DFT results

compound, space group, method, result
Pd12Ag3Al, #123, r2SCAN, unit cell volume 243.2 Å³; number of formula units Z 1
V2TcO5, C2/c, r2SCAN+U, cell volume (Z = 4) 343.4 Å³
CuAu-ordered AlGaN2, P-4m2, rev-vdW-DF2, unit-cell volume 44.76 Å³; number of atoms in the cell 4
Mg2ZnAs2, #156, PET-MAD-S 1.6 (machine-learned potential), unit-cell volume (5 atoms) 100.4 Å³
Y3VAl12C12, #164, r2SCAN, unit-cell volume 337.7 Å³; number of atoms in the cell 28
TiAl3Co4, #229, HSE06, cell volume 183.8 Å³; number of formula units Z 2
Hf3ZrSe3STe4, #8, PBE+D3(BJ), cell volume V 632.8 Å³; number of formula units Z 2; volume per atom 26.37 Å³
SmPtGe, #59, r2SCAN, cell volume 483.4 Å³; number of formula units Z 8; volume per atom 20.14 Å³
Ti2CuZn, Fm-3m, r2SCAN, cell volume V 239.0 Å³; number of atoms in the cell 16
Sc2Ti2Si2H, I4/mmm, r2SCAN+rVV10, volume of the conventional unit cell (14 atoms) 217.4 Å³
Ag4Bi3SbO4S4, I4mm, SevenNet-0 (machine-learned potential), unit-cell volume 578.9 Å³; number of formula units Z 2
CsRbZrF6, P-3m1, MACE-MPA-0 (machine-learned potential), volume of the conventional unit cell (18 atoms) 369.3 Å³; volume per atom 20.52 Å³
Y3Ge3Br2, #12, r2SCAN+rVV10, unit cell volume (32 atoms) 755.2 Å³
Ag2GaGeTe4, #82, r2SCAN+rVV10, cell volume V 500.2 Å³; number of atoms in the cell 16; volume per atom 31.26 Å³
GeSc2Te4, #119, r2SCAN, unit cell volume 408.4 Å³; number of atoms in the cell 14
Al2B3N5, Cm, PBE, volume of the unit cell 179.1 Å³; number of formula units Z 2